Simulation summary

tetragonal Ca3FeAlZr2SiO12 (space group I-42d, no. 122) by r2SCAN+U -> elastic constant (C11) 245 GPa, elastic constant (C12) 71.3 GPa, elastic constant (C13) 78.7 GPa, elastic constant (C33) 246 GPa, elastic constant (C44) 63.6 GPa, elastic constant (C66) 58.0 GPa
clinopyroxene CaZnGe2O6 (space group C2/c), Li on Zn's site by DD-RSH-CAM (remark: further charges may be stable) -> transition level above valence band (0/-1) 2.01 eV, transition level below conduction band (0/-1) 4.34 eV
ScVTe2O8 (space group P21/c) by r2SCAN+rVV10 -> mean Bader charge (Sc) 2.16 e, mean Bader charge (V) 2.27 e, mean Bader charge (Te) 2.48 e, mean Bader charge (O) -1.17 e
Ba2AuGeSi2 (space group Fmmm) by r²SCAN -> absorption of a small sphere in water (400 to 700 nm) 12 μm²/μm³, absorption of a small sphere in water (700 to 1350 nm) 5.7 μm²/μm³
monoclinic U2O3Br4 (space group C2/m, no. 12) by r2SCAN+rVV10 -> energy above hull 35 meV/atom, cohesive energy 5.34 eV/atom, density 5.48 g/cm³, formation energy with spin-orbit coupling -2.431 eV/atom
anti-PbCl2-type Cs2S by r2SCAN+rVV10 -> nearest neighbours (Cs–S) 3.38 Å
non-crystalline SiBON (21.7 at.% Si, 18.5 at.% B, 37.1 at.% O and 22.7 at.% N) by r2SCAN+rVV10 (remark: a learned potential made the glass) -> density 2.254 g/cm³, Young's modulus 81.2 GPa, mean coordination of the cations 3.46, mean bond length 1.571 Å, formation energy -2.00 eV/atom
monoclinic thallium chromium fluoride TlCrF4 (space group C2/c, no. 15) by r2SCAN+U -> shear modulus 22.3 GPa, Young's modulus 57.5 GPa, Poisson ratio 0.29, density 6.30 g/cm³, hydrostatic bulk modulus 45.1 GPa, universal anisotropy index 3.6
chalcopyrite AgGaTe2, Te on the Ga site, in the growth that favours it most by r2SCAN+rVV10 with HSE06 band edges -> formation energy with Fermi level at valence band top (charge +2) 1.72 eV, formation energy with Fermi level at valence band top (charge +1) 1.14 eV, formation energy with Fermi level at valence band top (charge 0) 1.57 eV, formation energy with Fermi level at valence band top (charge -1) 2.23 eV, formation energy with Fermi level at valence band top (charge -2) 3.59 eV, formation energy with Fermi level at valence band top (charge -3) 5.09 eV
hexagonal BN(0001)/cubic CrN(100) stack by r2SCAN+rVV10 -> work of separation 0.62 J/m², shortest distance across 2.58 Å, interface dipole -0.86 eV
triclinic K2CoSi4O10 (space group P-1, no. 2) by r2SCAN+U -> formation energy -2.77 eV per atom
monoclinic Rb3CeP2S8 (space group P2_1, no. 4) by r2SCAN+rVV10 -> volume 26.8 Å³ per atom
tetragonal Ga5P2AsSb2 (space group I-4m2, no. 119) by GAM -> lowest optical phonon at the zone centre (negative if imaginary) 49.34 cm⁻¹
orthorhombic gallium telluride Ga2Te3 (space group Imm2, no. 44) by r2SCAN+rVV10 -> computed least direct gap 0.74 eV, computed band gap with spin-orbit coupling 0.54 eV; vs experiment: Ga2Te3 (sphalerite, F-43m): band gap 1.35 eV (298 K)
R-Nb2O5, substitutional Cl impurity at the O site, site 4i at 0.15 0 0.51 by HSE06 (remark: further charges may be stable) -> transition level above valence band (+1/0) 3.56 eV, transition level below conduction band (+1/0) 0.25 eV
hexagonal neodymium manganese aluminum sulfide Nd3MnAlS7 (space group P6_3, no. 173) by r²SCAN -> volume 22.2 Å³ per atom
orthorhombic Cm2O2(CO3) (space group Cmcm, no. 63) by HSE06 -> computed least direct gap 5.24 eV, computed band gap with spin-orbit coupling 4.78 eV
non-crystalline HfSiO4, substitutional Re impurity at the Hf site, mean over sites by HSE06 (remark: this method failed its lab check; a learned potential made the glass) -> transition level above valence band (+3/+2) 1.14 eV, transition level below conduction band (+3/+2) 4.80 eV, transition level above valence band (+2/+1) 2.19 eV, transition level below conduction band (+2/+1) 3.75 eV, transition level above valence band (+1/0) 2.80 eV, transition level below conduction band (+1/0) 3.14 eV
Sr2ScNbO6 (space group C2/m), neutral O interstitial, 30-atom cell, from the pure elements by r2SCAN+rVV10 (remark: doubtful: it includes the strain energy of another functional's geometry) -> formation energy 0.93 eV
Tl2RuCl2Br4 (space group C2/m) by PET-OMat-S (machine-learned potential) (remark: without LO-TO splitting) -> highest zone-center phonon 307 cm⁻¹
Sr2MgBiSb (space group Cmc21), O on Bi's site, in the growth that favours it most by r2SCAN+rVV10 with HSE06 band edges -> formation energy with Fermi level in mid gap 2.20 eV
tetragonal TiTa8 intermetallic (space group I4/mmm, no. 139), (1 0 0) surface, 19.6 Å film by r2SCAN+SOC -> density of states within about 0.2 eV of the Fermi level 1.238 states/eV per atom
alpha-Si3N4 (space group P31c), Y on Si's site, site 6c at 0.08 0.51 0 by r2SCAN with HSE06 band edges -> transition level above valence band (0/-1) 1.77 eV, transition level below conduction band (0/-1) 4.36 eV
Sr2MgMoO6 (space group P21/c) by r2SCAN shifted to the HSE06 gap -> refractive index at long wavelengths 2.16, electronic permittivity 4.67, refractive index at 589 nm 2.25, birefringence at long wavelengths 0.006, birefringence at 589 nm 0.005, Abbe number 16